Calculated properties

r2SCAN run on tetragonal AgBaFSe (space group P4/nmm, No. 129) finished: specific heat at constant volume at 298 K = 0.279 J/(g K)